First-principles data

gamma-MnS by r2SCAN => number of electrons in occupied 3d states per Mn atom 5.3, manganese 3d band centre (filled states only, valence band top at zero) -2.20 eV, number of electrons in occupied 3p states per S atom 5.1, sulfur 3p band centre (filled states only, valence band top at zero) -2.83 eV